Q: What does r2SCAN give for tetragonal BaHgO₇Pa₂ in #119?
A: The principal component of the electric field gradient at the barium site is -1.01 ×10²¹ V/m², the EFG asymmetry parameter η at the Ba site is 0.00, the absolute value of eQV_zz/h at the barium nucleus is 5.76 MHz and the highest NQR transition frequency for Ba is 2.88 MHz.